Formula; Symmetry; Theory; Remark; Result
SmSF; Cmme; r2SCAN+rVV10; 4f moments left out; magnetic moment 0.00 μB per formula unit
PbFe2Si2O8; P-3; r2SCAN+U; -; total magnetic moment 0.00 μB per formula unit
strontium rhodium copper arsenide (Sr6RhCu5As6); P-62m; HSE06 hybrid DFT; -; total spin moment 0.00 μB per formula unit
BeB2O4; I-42d; r2SCAN meta-GGA; -; magnetic moment per formula unit 0.00 μB
Nb-Fe-Ag compound NbFe4Ag; F-43m; r2SCAN meta-GGA; -; total spin moment per formula unit 8.33 μB
calcium lanthanum tin oxide (CaLa2SnO6); R3; r2SCAN meta-GGA; -; total magnetic moment 0.00 μB/formula unit
Mn3FeGe3; C2/m; r2SCAN meta-GGA; -; total magnetic moment 11.91 μB/formula unit
Cd4AuAl(BF4)4F12; P-1; r2SCAN+rVV10; -; magnetic moment 0.00 μB/formula unit
InAlAs2; R3m; r2SCAN+rVV10; -; magnetic moment per formula unit 0.00 μB
LaCo3Si2; Imma; r2SCAN meta-GGA; -; total magnetic moment per formula unit 0.00 μB
SbTeBr; P3m1; vdW-DF3-opt2; -; net moment per formula unit 0.00 μB
Y-Ag-In compound Y6Ag2In; Immm; r2SCAN meta-GGA; -; total magnetic moment 0.00 μB per formula unit
FeGeO3 clinopyroxene; C2/c; HSE06 hybrid DFT; -; total spin moment per formula unit 0.00 μB
lithium hafnium sulfide (LiHfS2); P-3m1; r2SCAN+rVV10; -; magnetic moment 0.00 μB per formula unit
La-Fe-Sn compound La3Fe2Sn7; Cmmm; r2SCAN meta-GGA; -; magnetic moment 0.00 μB/formula unit
Ru-Ni-Co-Ga compound RuNiCoGa; F-43m; DFT-LDA; another spin order may be lower; total spin moment 1.76 μB per formula unit
spinel CuRh2S4; Fd-3m; r2SCAN+D4; -; total spin moment 0.00 μB per formula unit
GaAl4N5; I-4; r2SCAN meta-GGA; -; magnetic moment per formula unit 0.00 μB
GdYAu; Pnma; r2SCAN meta-GGA; -; total magnetic moment per formula unit 0.00 μ_B
tungsten oxide (WO2); P63/mmc; r2SCAN+rVV10; -; total magnetic moment 0.00 μB/formula unit
BaZnAl4Si2; R-3m; r2SCAN meta-GGA; -; magnetic moment 0.00 μB/formula unit
Fe-Co-Ni-Pt compound Fe3Co3NiPt; C2/m; N12; another spin order may be lower; net moment per formula unit 13.3 μB
MnFePd2PtNi3; Pmmm; GGA-PBEsol; another spin order may be lower; magnetic moment 9.38 μB/formula unit
Ta-W-Sn compound Ta2W3Sn; P4/nmm; r2SCAN meta-GGA; -; magnetic moment per formula unit 0.00 μB